Simulation summary

| formula | symmetry | case | method | remark | result |
|---|---|---|---|---|---|
| Zn3MnTe2Se2 | Cmm2 | - | DFT (PBEsol) | not the ground state | density 5.566 g cm⁻³; average nearest-neighbor distance 2.526 Å; length of lattice vector a 8.161 Å; cell parameter along the b axis 8.411 Å; cell length c 5.775 Å; average nearest-neighbor distance at the 6-coordinate Zn site 2.682 Å |
| Ti5Ge3 | P63/mcm | - | r2SCAN meta-GGA | - | mean force-constant self-term for Ti 165 N/m; mean force-constant self-term for Ge 178 N/m |
| Ba3NiSn4 | Pmmn | - | r2SCAN meta-GGA | - | ρλ figure of merit along the worst transport axis 45.3 ×10⁻¹⁶ Ω m² |
| HgSr2SbAs | Cmc21 | - | r²SCAN shifted to the HSE06 gap + spin-orbit coupling | - | long-wavelength refractive index 3.63; ion-clamped dielectric constant 13.1; real refractive index (589 nm) 3.93; zero-frequency electronic birefringence Δn(0) 0.606; birefringence at 589 nm 0.623; lowest photon energy with direct absorption coefficient α_dir ≥ 1 μm⁻¹ 0.42 eV |
| KCaMnCl5 | C2/c | - | HSE06 hybrid DFT | - | calculated E_gap 5.68 eV |
| LaPt2Zn3 | P6/mmm | - | r2SCAN meta-GGA | - | electron occupation of the 5d subshell per lanthanum atom 2.5; La 5d-band center vs. EF (occupied states) -2.68 eV; electron occupation of the 4f subshell per lanthanum atom 0.2; La 4f-band center vs. EF (occupied states) -2.38 eV; electron occupation of the 5d subshell per platinum atom 9.2; Pt 5d-band center vs. EF (occupied states) -3.34 eV |
| Sr2AgAuO4 | C2/m | at 300 K | r2SCAN meta-GGA | - | 100 × F_cubic/F_harmonic at classical thermal displacements 21; percent 4-phonon contribution to τ⁻¹ of heat-carrying phonons 8; percentage of lattice thermal conductivity from wave-like tunnelling 3 |
| Sr2Ir2O7 | Fd-3m | - | r2SCAN meta-GGA | - | unsigned on-site spin magnetic moment (Ir, w/ SOC) 0.00 Bohr magnetons; net spin magnetic moment including spin–orbit interaction 0.16 μB per formula unit |
| Zn3Ru4 | I4/mmm | - | r2SCAN meta-GGA | - | orbital-resolved DOS at EF for Ru 4d (eV⁻¹ per Ru atom) 0.87; orbital-resolved DOS at EF for Zn 3d (eV⁻¹ per Zn atom) 0.008 |
| VPd2Cu | I4/mmm | - | HSE06 hybrid DFT | - | heat of formation -0.42 eV per atom |
| Cu6SrSi2 | P4/mmm | - | r2SCAN meta-GGA | - | heat of formation -0.18 eV per atom |
| SnGaV4C2 | P-6m2 | - | r2SCAN meta-GGA | - | average QTAIM atomic volume of V 9.5 Å3; average QTAIM atomic volume of Ga 18.5 Å3; average QTAIM atomic volume of Sn 21.7 Å3; average QTAIM atomic volume of C 11.0 Å3 |
| half-Heusler IrTiSb | F-43m | -1.2% strain applied along the [110] axis | r2SCAN meta-GGA | - | density 10.43 g cm⁻³; average nearest-neighbor distance 2.645 Å; minimum first-shell coordination distance d_min of Ti 2.642 Å; longest Ti–neighbour distance in the first coordination sphere 2.668 Å; strain averaged over the two transverse directions 0.387 % |
| WZrO5 | Pmmn | - | r²SCAN+U | - | heat of formation -2.76 eV per atom |
| Ga4B3P7 | Cm | neutral missing phosphorus atom (site 6 of 7), cell size N_atoms = 42 | r2SCAN meta-GGA | - | total spin moment per cell 1 Bohr magnetons; maximum site-projected spin moment 0.330 Bohr magnetons |
| Al2YSc2N5 | R3m | +1.5% biaxial strain parallel to (0001) | DFT-LDA | - | atomic volume 10.7 A^3/atom |
| W2CaSrO8 | I-4m2 | - | r²SCAN + spin-orbit coupling | - | valence-band spin-splitting energy 0.00 meV; spin splitting of the conduction band 0.00 meV |
| GaZnKCl4 | P21/m | - | r²SCAN+rVV10 | - | electron band mass 0.78 mₑ |
| Ca3Au7Sn2Ge2 | Imm2 | - | r2SCAN meta-GGA | - | D(EF) 0.34 per eV per atom |
| CdLi2SiSe2Te2 | Fmm2 | - | SG4 | - | bulk modulus B 32 GPa |
| RbO2Cl | Cmcm | -0.5% biaxial strain parallel to (001) | DFT (PBEsol) | - | atomic volume 19.8 A^3/atom |
| KLiYF5 (KLYF) | P21/c | - | r2SCAN meta-GGA | - | vibrational free energy F_vib at T = 50 K 49 meV per atom; vibrational free energy F_vib at T = 100 K 47 meV per atom; vibrational free energy F_vib at T = 200 K 35 meV per atom; vibrational free energy F_vib at T = 298 K 14 meV per atom; vibrational free energy F_vib at T = 600 K -90 meV per atom; vibrational free energy F_vib at T = 1000 K -286 meV per atom |
| IrNiZrMg | F-43m | - | r2SCAN meta-GGA | - | D(EF) 0.59 per eV per atom |
| Cu2AgPt(1 1 0) | P4/mmm | slab thickness = 7.9 Å | HSE06 hybrid DFT | - | calculated E_gap 0.00 eV |